{"formula": "Ti5Si3(10-11)/Si(001) contact with Sn dopant atoms on interfacial Si sites", "case": "at a coverage of 1.69 × 10¹⁴ atoms cm⁻²", "xc": "HSE06", "remark": "another sort of site lies lower; an idealized interface; the same calculation in r2SCAN failed its lab check", "shift of the electron barrier (doped less clean) [eV]": -0.03}
{"formula": "La in place of Ni at the interface of NiSi2(001) on Si(001)", "case": "1.69×10¹⁴ per cm²", "xc": "HSE06", "remark": "another sort of site lies lower; the Fermi level reaches a band edge; a lone dopant may differ; an idealized interface; the same calculation in r2SCAN failed its lab check", "shift of the electron barrier (doped less clean) [eV]": -0.36}
{"formula": "C in place of Ge or Si at the interface of PtSi(110) on Si0.5Ge0.5(111)", "case": "1.25×10¹⁴ per cm²", "xc": "HSE06", "remark": "another sort of site lies lower; the Fermi level reaches a band edge; an idealized interface; the same calculation in r2SCAN failed its lab check", "shift of the electron barrier (doped less clean) [eV]": -0.01}
{"formula": "C substituting for N at the TiN(111)/GaN(10-10) interface", "case": "at a coverage of 3.03 × 10¹⁴ atoms cm⁻²", "xc": "r2SCAN", "remark": "a lone dopant may differ; an idealized interface; this method failed its lab check on Si and Ge", "shift of the electron barrier (doped less clean) [eV]": 0.19}